Formula & Space group & Functional & Result & measured \\
\hline
KNpO5C & No. 194 & r2SCAN+U & E above hull 0.0 meV atom⁻¹; mass per unit volume 5.38 g/cc & - \\
C15H11BrN2O & No. 2 & r2SCAN+rVV10 & E above hull 223 meV atom⁻¹; crystal binding energy relative to isolated atoms 5.25 eV/atom; mass per unit volume 1.66 g/cc & - \\
RbPtH2Cl8 & P-1 & r2SCAN+rVV10 & E above hull 72 meV atom⁻¹; crystal binding energy relative to isolated atoms 2.72 eV/atom; mass per unit volume 3.31 g/cc; DFT+SOC formation energy -0.878 eV/atom & - \\
Tc2CdO8 & No. 164 & r2SCAN+rVV10 & E above hull 0.0 meV atom⁻¹; crystal binding energy relative to isolated atoms 4.89 eV/atom; mass per unit volume 4.46 g/cc & - \\
Ag2BaSiSe2S2 & No. 42 & r2SCAN+rVV10 & E above hull 15 meV atom⁻¹; crystal binding energy relative to isolated atoms 4.11 eV/atom; mass per unit volume 5.19 g/cc & - \\
CoO2F2 & No. 13 & r2SCAN+U+rVV10 & E above hull 8 meV atom⁻¹; mass per unit volume 3.15 g/cc & - \\
Tl2Na3CsI6 & No. 12 & r2SCAN+rVV10 & E above hull 36 meV atom⁻¹; crystal binding energy relative to isolated atoms 2.71 eV/atom; mass per unit volume 4.84 g/cc; DFT+SOC formation energy -1.205 eV/atom & - \\
IrTiScO6 & No. 163 & r2SCAN & E above hull 74 meV atom⁻¹; crystal binding energy relative to isolated atoms 6.08 eV/atom; mass per unit volume 6.30 g/cc; DFT+SOC formation energy -2.445 eV/atom & - \\
C4H8F4O2Te & No. 15 & r2SCAN+rVV10 & E above hull 214 meV atom⁻¹; crystal binding energy relative to isolated atoms 4.09 eV/atom; mass per unit volume 2.72 g/cc; DFT+SOC formation energy -0.858 eV/atom & - \\
Al(HPO4)(H2PO4)·H2O & No. 14 & r2SCAN+rVV10 & E above hull 0.0 meV atom⁻¹; crystal binding energy relative to isolated atoms 4.84 eV/atom; mass per unit volume 2.58 g/cc & - \\
Re2LiCsO8 & No. 164 & r2SCAN & E above hull 12 meV atom⁻¹; crystal binding energy relative to isolated atoms 5.35 eV/atom; mass per unit volume 4.63 g/cc; DFT+SOC formation energy -2.003 eV/atom & - \\
P4S3 & No. 62 & r2SCAN+rVV10 & E above hull 4 meV atom⁻¹; crystal binding energy relative to isolated atoms 3.50 eV/atom; mass per unit volume 2.15 g/cc & P4S3 (phase not stated): density 2.03 g/cm³ (290 K, orthorhombic) \\
AuSr2Ba8 & No. 12 & r2SCAN & E above hull 0.0 meV atom⁻¹; crystal binding energy relative to isolated atoms 2.30 eV/atom; mass per unit volume 3.67 g/cc; DFT+SOC formation energy -0.179 eV/atom & - \\
Mo3CsI3Cl4 & No. 163 & r2SCAN+U+rVV10 & E above hull 280 meV atom⁻¹; mass per unit volume 4.29 g/cc; DFT+SOC formation energy -0.824 eV/atom & - \\
Al4SrRaO8 & No. 44 & r2SCAN & E above hull 0.0 meV atom⁻¹; crystal binding energy relative to isolated atoms 6.21 eV/atom; mass per unit volume 4.63 g/cc; DFT+SOC formation energy -3.323 eV/atom & - \\
CoO2 & No. 12 & r2SCAN+U+rVV10 & E above hull 200 meV atom⁻¹; mass per unit volume 5.10 g/cc & - \\
CuGa3P2Se2 & P-4m2 & r2SCAN & E above hull 8 meV atom⁻¹; crystal binding energy relative to isolated atoms 3.57 eV/atom; mass per unit volume 4.87 g/cc & - \\
C7H5ClN2O & No. 14 & r2SCAN+rVV10 & E above hull 281 meV atom⁻¹; crystal binding energy relative to isolated atoms 5.12 eV/atom; mass per unit volume 1.71 g/cc & - \\
UK2B2O7 & No. 15 & r2SCAN & E above hull 0.0 meV atom⁻¹; crystal binding energy relative to isolated atoms 6.09 eV/atom; mass per unit volume 4.21 g/cc; DFT+SOC formation energy -2.817 eV/atom & - \\
USc2K2Te6 & No. 12 & r2SCAN+rVV10 & E above hull 27 meV atom⁻¹; crystal binding energy relative to isolated atoms 4.18 eV/atom; mass per unit volume 4.97 g/cc & - \\
Ca9Sn5 & R-3 & r2SCAN & E above hull 14 meV atom⁻¹; crystal binding energy relative to isolated atoms 3.25 eV/atom; mass per unit volume 3.53 g/cc; DFT+SOC formation energy -0.751 eV/atom & - \\
AlCs4SbCl12 & No. 123 & r2SCAN+rVV10 & E above hull 0.0 meV atom⁻¹; crystal binding energy relative to isolated atoms 3.28 eV/atom; mass per unit volume 3.47 g/cc; DFT+SOC formation energy -1.871 eV/atom & - \\
FeNa2IO6 & No. 14 & r2SCAN & E above hull 12 meV atom⁻¹; crystal binding energy relative to isolated atoms 3.73 eV/atom; mass per unit volume 4.94 g/cc; DFT+SOC formation energy -1.207 eV/atom & - \\
CeRb2P2S7 & No. 5 & r2SCAN+rVV10 & E above hull 9 meV atom⁻¹; crystal binding energy relative to isolated atoms 4.11 eV/atom; mass per unit volume 2.97 g/cc & - \\